We ran r2SCAN meta-GGA on a (112̄0)-oriented surface of La₂Zn₁₇ [R3̄m] (top layer half a layer of Zn, then Zn and, on the other side, top layer half a layer of Zn, then La₂Zn₅) and found that its average surface energy of the two slab faces is 1.21 J m⁻² and its mean tensile surface stress averaged over in-plane directions is 1.0 N/m.